Simulation summary

Q: What does PET-OMAD-S+D3(BJ) (machine-learned potential) give for YLuV₂O₈ in I4̄m2, No. 119?
A: The cell volume is 307.0 Å³, the number of atoms in the cell is 24 and the volume per atom is 12.79 Å³.